Computed values

Task: estimate the r2SCAN result for UFeGeN (P4/nmm).
Answer: ⟨V$_{Bader}$⟩(U) 17.6 Å^3, ⟨V$_{Bader}$⟩(Fe) 13.6 Å^3, ⟨V$_{Bader}$⟩(Ge) 20.5 Å^3 and ⟨V$_{Bader}$⟩(N) 10.9 Å^3

Task: estimate the r2SCAN+rVV10 result for C$_{22}$H$_{18}$CuLu$_2$N$_2$O$_{18}$ (P-1).
Answer: ⟨V$_{Bader}$⟩(N) 12.4 Å^3, ⟨V$_{Bader}$⟩(H) 5.2 Å^3, ⟨V$_{Bader}$⟩(Lu) 11.4 Å^3, ⟨V$_{Bader}$⟩(Cu) 10.1 Å^3, ⟨V$_{Bader}$⟩(C) 7.8 Å^3 and ⟨V$_{Bader}$⟩(O) 16.2 Å^3

Q: What does r2SCAN give for ScNi4Ga2 (Fmmm)?
A: The ⟨V$_{Bader}$⟩(Sc) is 10.6 Å^3, the ⟨V$_{Bader}$⟩(Ni) is 13.1 Å^3 and the ⟨V$_{Bader}$⟩(Ga) is 13.8 Å^3.

Task: estimate the r2SCAN+rVV10 result for KHf$_2$Te$_4$ (C2/m).
Answer: ⟨V$_{Bader}$⟩(K) 23.3 Å^3, ⟨V$_{Bader}$⟩(Hf) 15.2 Å^3 and ⟨V$_{Bader}$⟩(Te) 43.8 Å^3

Q: What does r2SCAN+rVV10 give for LiSbPo2 (C2/c)?
A: The ⟨V$_{Bader}$⟩(Li) is 4.5 Å^3, the ⟨V$_{Bader}$⟩(Sb) is 28.1 Å^3 and the ⟨V$_{Bader}$⟩(Po) is 45.3 Å^3.

Task: estimate the r2SCAN result for Y$_3$ScPd$_{12}$ (P4/mmm).
Answer: ⟨V$_{Bader}$⟩(Y) 13.2 Å^3, ⟨V$_{Bader}$⟩(Sc) 10.0 Å^3 and ⟨V$_{Bader}$⟩(Pd) 18.3 Å^3

Task: estimate the r2SCAN+rVV10 result for USb$_2$O$_6$ (C2/m).
Answer: ⟨V$_{Bader}$⟩(U) 14.6 Å^3, ⟨V$_{Bader}$⟩(Sb) 18.3 Å^3 and ⟨V$_{Bader}$⟩(O) 13.5 Å^3

Task: estimate the r2SCAN result for MgCoIn (Pmmm).
Answer: ⟨V$_{Bader}$⟩(Mg) 7.8 Å^3, ⟨V$_{Bader}$⟩(Co) 23.6 Å^3 and ⟨V$_{Bader}$⟩(In) 26.0 Å^3

Task: estimate the r2SCAN result for Ni$_5$Rh$_4$Ir (C2/m).
Answer: ⟨V$_{Bader}$⟩(Ni) 10.4 Å^3, ⟨V$_{Bader}$⟩(Rh) 14.1 Å^3 and ⟨V$_{Bader}$⟩(Ir) 15.6 Å^3

Q: What does r2SCAN give for MgMnIr$_2$ (P4/mmm)?
A: The ⟨V$_{Bader}$⟩(Mg) is 4.6 Å^3, the ⟨V$_{Bader}$⟩(Mn) is 9.7 Å^3 and the ⟨V$_{Bader}$⟩(Ir) is 21.1 Å^3.

Task: estimate the r2SCAN result for ZrNb2Rh5 (Pbam).
Answer: ⟨V$_{Bader}$⟩(Zr) 12.4 Å^3, ⟨V$_{Bader}$⟩(Nb) 13.2 Å^3 and ⟨V$_{Bader}$⟩(Rh) 17.4 Å^3

Task: estimate the r2SCAN+rVV10 result for Sr$_2$GaBiAs (P2$_1$/m).
Answer: ⟨V$_{Bader}$⟩(Sr) 21.7 Å^3, ⟨V$_{Bader}$⟩(Ga) 26.0 Å^3, ⟨V$_{Bader}$⟩(Bi) 51.1 Å^3 and ⟨V$_{Bader}$⟩(As) 38.9 Å^3